{"compound": "AgMg₂InTe₄", "space_group": "No. 121", "system": "hole carriers", "method": "HSE06+SOC", "maximum power factor divided by relaxation time at 300 K [×10¹⁰ W/(m K² s)]": 6.8, "maximum power factor divided by relaxation time at 600 K [×10¹⁰ W/(m K² s)]": 19, "maximum power factor divided by relaxation time at 900 K [×10¹⁰ W/(m K² s)]": 33}
{"compound": "monolayer W₀.₇₅Mo₀.₂₅Te₂ stacked on monolayer PbI₂", "method": "r²SCAN+rVV10 with HSE06 band edges", "conduction band offset ΔEc (positive if lower in PbI₂) [eV]": 0.643}
{"compound": "Mo₂Rh₅Pt", "space_group": "No. 38", "method": "r²SCAN", "per-atom electron population of the occupied Mo(4d) states": 5.1, "DOS-weighted average of E − EF over occupied Mo 4d states [eV]": -3.40, "per-atom electron population of the occupied Rh(4d) states": 8.2, "DOS-weighted average of E − EF over occupied Rh 4d states [eV]": -3.33, "per-atom electron population of the occupied Pt(5d) states": 8.8, "DOS-weighted average of E − EF over occupied Pt 5d states [eV]": -4.49}
{"compound": "Sr2CuAu", "space_group": "P21/m", "method": "r²SCAN", "position of the reflectivity dip [nm]": 650, "reflectivity at the dip [%]": 51}
{"compound": "HfZr₅In₄", "space_group": "No. 123", "method": "r²SCAN", "optical reflectivity R at 450 nm [%]": 46, "optical reflectivity R at 550 nm [%]": 48, "optical reflectivity R at 633 nm [%]": 51, "optical reflectivity R at 650 nm [%]": 52}
{"compound": "alpha-SnO", "system": "uniaxial [110] strain of -1%", "method": "r²SCAN+D3(BJ)", "lowest optical phonon frequency at Γ (imaginary shown as negative) [cm-1]": 116.4}
{"compound": "InTaO₄ (010)/cubic C (100) interface", "method": "r²SCAN+rVV10", "interface separation energy [J/m^2]": 2.63, "d_min (film–substrate) [Å]": 1.42, "dipole potential step across the interface [eV]": -1.48}
{"compound": "K₂(H₆TeO₆)(SeO₄)", "space_group": "No. 15", "method": "r²SCAN", "phonon cutoff frequency [cm-1]": 3395, "highest Γ-point LO phonon wavenumber [cm-1]": 3392, "average phonon frequency [cm-1]": 752, "Debye temperature from the first moment of the phonon density of states [K]": 1443, "maximum phonon gap width Δω_max [cm-1]": 1825, "zero-point energy correction [meV/atom]": 139.9}
{"compound": "Ca(SCN)₂", "space_group": "No. 15", "system": "point defect F_S", "method": "DD-RSH-CAM", "(+/-) charge transition level above the VBM [eV]": 1.72, "(+/-) charge transition level below the CBM [eV]": 4.22}
{"compound": "C₁₅H₁₀N₂O₂S", "space_group": "No. 9", "method": "r²SCAN+rVV10", "formation energy [eV per atom]": -0.10}
{"compound": "Ca2Sn", "space_group": "Pnma", "system": "holes", "method": "r²SCAN+SOC", "remark": "The undoped crystal's own electrons and holes change the coefficient by 10 μV/K or more up to 10¹⁹ per cm³ at 600 K and up to 10²⁰ at 900 K, and the second set's often at heavier doping and lower temperature too. Those values, of which some even have their sign reversed, hang on the gap, and on giving electrons and holes the same relaxation time. r2SCAN usually makes a gap too narrow. HSE06 gives these bands a gap of 0.37 eV", "maximum power factor divided by relaxation time at 300 K [×10¹⁰ W/(m K² s)]": 4.1, "maximum power factor divided by relaxation time at 600 K [×10¹⁰ W/(m K² s)]": 9.7, "maximum power factor divided by relaxation time at 900 K [×10¹⁰ W/(m K² s)]": 14}
{"compound": "Ca2Pd7GaP3", "space_group": "I-4m2", "method": "r²SCAN", "formation energy [eV per atom]": -0.86}